formula & symmetry & case & theory & result \\
\hline
La$_{2}$O$_{2}$Te & I4/mmm & neutral oxygen vacancy, O-rich regime & DFT (r2SCAN) & defect formation enthalpy ΔH$_{f}$ 6.80 eV \\
LiSrB$_{3}$S$_{6}$ & Cc & - & DFT (r2SCAN) & E_above_hull 0.0 meV atom⁻¹; E$_{coh}$ 4.65 eV atom⁻¹; mass density 2.28 g/cm3 \\